crystal & symmetry & case & experimental value & theory & remark & result \\
\hline
SrCaPt2Ga4 & Amm2 & - & - & DFT-r2SCAN & - & density of states N(E) averaged over approximately E$_F$ ± 0.2 eV 0.405 states/eV per atom \\
As$_6$Ca$_5$Ga$_2$ & Pbam, no. 55 & Si-on-As substitution, 4h position, fractional coordinates 0.02, 0.41, 0.5 & - & DFT-HSE06 & further charges may be stable & ε(+1/0) − E$_v$ 0.03 eV; E$_c$ − ε(+1/0) 0.67 eV; ε(0/-1) − E$_v$ 0.46 eV; E$_c$ − ε(0/-1) 0.24 eV \\
CrLa$_3$O$_6$S$_3$W & P6$_3$/m, no. 176 & (10$\bar{1}$0) face, top layer half a layer of Cr, then S, from the bulk band edges & - & DFT-HSE06 & - & E$_{vac}$ − E$_{CBM}$ 2.81 eV \\
Au$_3$SiY$_2$ & Fmmm, no. 69 & - & - & DFT-r2SCAN & - & DOS at the Fermi level (SOC included) 0.56 per eV per atom \\
InMo$_3$Te$_3$ & P6$_3$/m, no. 176 & hole carriers & - & r2SCAN + spin-orbit coupling & The undoped crystal's own electrons and holes change the coefficient by 10 μV/K or more up to 10²⁰ per cm³ at 300 K, up to 10²⁰ at 600 K and up to 10²⁰ at 900 K, and the second set's often at heavier doping and lower temperature too. Those values, of which some even have their sign reversed, hang on the overlap, and on giving electrons and holes the same relaxation time. r2SCAN can close a real gap & S at carrier concentration 1e+18 cm⁻³ and T = 300 K 22 uV/K; S at carrier concentration 1e+19 cm⁻³ and T = 300 K 24 uV/K; S at carrier concentration 1e+20 cm⁻³ and T = 300 K 3 uV/K; S at carrier concentration 1e+21 cm⁻³ and T = 300 K -15 uV/K \\
monoclinic CuAl (10$\bar{1}$)/monoclinic Y$_2$SiO$_5$ (11$\bar{1}$) & - & - & - & r2SCAN+rVV10 & - & minimum distance across the interface d$_{min}$ 1.83 Å; interface dipole 2.50 eV \\
Sc4HfTiIn6 & I4/mmm & - & - & DFT-r2SCAN & - & a-axis length 4.433 Å; unit-cell parameter c 26.32 Å; ρ$_{calc}$ 7.030 g/cc; average distance from each atom to its closest neighbor 3.104 Å; minimum first-shell coordination distance d$_{min}$ of Hf 3.074 Å; distance from Hf to its farthest first-shell neighbor 3.135 Å \\
cubic TiN (100)/tetragonal CuBSe$_2$ (110) & - & - & - & r2SCAN+rVV10 & this method failed a lab check: work of separation & work of separation W$_{sep}$ 0.52 J/m2 \\
Fe$_2$GaIr & F$\bar{4}$3m, no. 216 & - & - & DFT-r2SCAN & - & net spin moment 1.45 μ_B/atom \\
Bi$_2$NiO$_6$Sn & P2$_1$/c, no. 14 & - & - & r2SCAN+U & - & atomic volume 12.7 Å³ per atom \\
BaPd$_2$Sn$_3$ & C2/m, no. 12 & - & - & DFT-r2SCAN & - & DOS(E$_F$) 0.40 per eV per atom \\
ThAs & Fm-3m & (110) surface, ending in ThAs over ThAs & - & r2SCAN+rVV10 & - & surface energy per unit area 1.70 J/m2 \\
O$_6$Ra$_3$Rh & C2/m, no. 12 & - & - & DFT-r2SCAN & - & effective mass of electrons 2.20 mₑ \\
AuK$_2$O$_2$Rb & Pnnm, no. 58 & - & - & r2SCAN shifted to the HSE06 gap & - & direct optical absorption onset E$_{onset}$ at 1 μm⁻¹ 3.27 eV; calculated absorption threshold measured from the band-gap energy 0.08 eV; direct optical absorption onset E$_{onset}$ at 10 μm⁻¹ 4.58 eV; optical absorption coefficient for vertical transitions at a wavelength of 589 nm 0.00 per μm; limiting efficiency of a 0.5-micrometre-thick solar cell based on the direct absorption spectrum 2.4 % \\
BaPtTeO6 & P312 & at 600 K & - & DFT-r2SCAN & - & a-axis lattice thermal conductivity 5.0 W m⁻¹ K⁻¹; lattice thermal conductivity along [010] 5.0 W m⁻¹ K⁻¹; LTC along the c-axis 2.0 W m⁻¹ K⁻¹ \\
InMnAg₂S₄ & I-4 & at T = 300 K & - & DFT-r2SCAN & metallic, and in good metals electrons carry most of the heat; the lattice part leaves out scattering by electrons, so may be too high & lattice heat conductivity 1.7 W m⁻¹ K⁻¹; lattice thermal conductivity κ$_{pure}$ of isotopically pure material 1.7 W m⁻¹ K⁻¹; lattice thermal conductivity κ$_L$ for 100 nm grains 1.1 W m⁻¹ K⁻¹; lattice thermal diffusivity 1.0 mm²/s; C$_V$ 1.67 MJ/(m³ K); anharmonic phonon linewidth as a percentage of phonon frequency (weighted by heat capacity) 2.9 \\
Fr2PbO3 & Cmcm & - & - & r2SCAN shifted to the HSE06 gap & - & calculated absorption threshold measured from the band-gap energy 0.14 eV; direct optical absorption onset E$_{onset}$ at 10 μm⁻¹ 3.37 eV; optical absorption coefficient for vertical transitions at a wavelength of 589 nm 0.00 per μm; limiting efficiency of a 0.5-micrometre-thick solar cell based on the direct absorption spectrum 8.2 % \\
Ba3Au2Al7 & R-3m & - & - & DFT-r2SCAN & - & unscreened intraband plasma energy 4.35 eV; lowest bare plasma energy over all polarisations 4.25 eV; ħω of the lowest plasmon 11.15 eV; plasmonic quality factor −ε$_1$/ε$_2$ at 633 nm 0.32; solar absorptance of an opaque sample 36 %; daylight transmittance of a 10 nm film 24 % \\
AlGaSe$_3$ & Cmc2$_1$, no. 36 & - & - & r2SCAN+D4 & doubtful: it includes the strain energy of another functional's geometry & formation enthalpy -0.83 eV atom⁻¹ \\
C30H44S4 & P-1 & - & - & r2SCAN+rVV10 & - & m$_h$* along a 1.7 mₑ \\
In$_3$SrZn & Fmm2, no. 42 & - & - & PET-OMat-S (machine-learned potential) & - & atomic volume 26.9 Å³ per atom \\
AsCuHfSi & P4/nmm, no. 129 & under +2.25% shear between [001] and [100] & - & DFT-r2SCAN & - & density of states N(E) averaged over approximately E$_F$ ± 0.2 eV 0.158 states/eV per atom; elastic strain energy 1.867 meV/atom; τ$_{shear}$ 1.710 GPa \\
La2Pd4InP3 & P-4m2 & - & - & DFT-r2SCAN & - & V$_{zz}$(La) -6.85 ×10²¹ V/m²; EFG asymmetry parameter η at the La site 0.66; La NQCC (absolute value) 34.1 MHz; highest NQR transition frequency for La 6.98 MHz; V$_{zz}$(In) -15.8 ×10²¹ V/m²; EFG asymmetry parameter η at the In site 0.00 \\
Rb2RaO2 & P21/c & - & - & r2SCAN+rVV10 & - & energy above the hull (EAH) 42 meV/atom; atomization energy per atom 3.48 eV atom⁻¹; ρ$_{calc}$ 5.51 g/cc; ΔH$_f$ (incl. SOC) -1.679 eV atom⁻¹ \\
Cl$_3$CsGa & Fm$\bar{3}$m, no. 225 & - & - & DFT-PBEsol & - & v$_L$ (polycrystal) 3.393 km/s; transverse sound velocity v$_t$ of the polycrystalline aggregate 1.868 km/s; Debye temperature from elastic constants 204.9 K \\
S$_5$Sn$_2$Tl$_2$ & C2/c, no. 15 & - & band gap = 1.17 eV & DFT-HSE06 & - & calculated E$_g$ 2.12 eV \\
AlCuTe$_2$ & I$\bar{4}$2d, no. 122 & wavelength: 580, thickness: 600, diameter: 10, bias: 0.5, gap: HSE06, bands: semilocal, shift: -0.27 & - & a photodiode's simulation (drift-diffusion from r2SCAN+rVV10 and HSE06, with an input set by hand) & with an input set by hand & photodetector bandwidth 41.29 GHz; QE (λ = 580 nm) 79 %; product of 3 dB bandwidth and QE 32.46 GHz; saturation photocurrent density 8181.8 A/cm² \\
H$_7$Na$_5$O$_{18}$Se$_4$ & P$\bar{1}$, no. 2 & hole carriers & - & HSE06 + spin-orbit coupling & The holes are so heavy that they may hop rather than move in bands, which the calculation assumes & S at carrier concentration 1e+18 cm⁻³ and T = 900 K 816 uV/K; S at carrier concentration 1e+19 cm⁻³ and T = 900 K 618 uV/K; S at carrier concentration 1e+20 cm⁻³ and T = 900 K 419 uV/K; S at carrier concentration 1e+21 cm⁻³ and T = 900 K 216 uV/K \\
PtTeS on ZrSe2 & - & - & - & r2SCAN+rVV10 with HSE06 band edges & this method failed a lab check: barrier for holes & E$_v$(ZrSe$_2$) - E$_v$(PtTeS) 0.441 eV \\
monoclinic CaTiSiO$_5$ (100)/cubic GeTe (111) & - & - & - & r2SCAN+rVV10 & - & work of separation W$_{sep}$ 0.50 J/m2; minimum distance across the interface d$_{min}$ 1.95 Å; interface dipole -0.35 eV \\
AsInSeZn & R3m, no. 160 & electrons as charge carriers & - & r2SCAN + spin-orbit coupling & The undoped crystal's own electrons and holes change the coefficient by 10 μV/K or more up to 10¹⁸ per cm³ at 900 K, and the second set's often at heavier doping and lower temperature too. Those values hang on the gap, and on giving electrons and holes the same relaxation time. r2SCAN usually makes a gap too narrow. HSE06 gives these bands a gap of 0.90 eV & S at carrier concentration 1e+18 cm⁻³ and T = 600 K -257 uV/K; S at carrier concentration 1e+19 cm⁻³ and T = 600 K -105 uV/K \\
tilasite (AsCaFMgO$_4$) & - & Mn-on-Mg substitution, growth conditions most conducive to defect formation & - & r2SCAN with HSE06 band edges & - & ΔE$_f$(q = +2) with the Fermi energy at the VBM -4.65 eV; ΔE$_f$(q = +1) with the Fermi energy at the VBM -2.81 eV; ΔE$_f$(q = 0) with the Fermi energy at the VBM 0.30 eV \\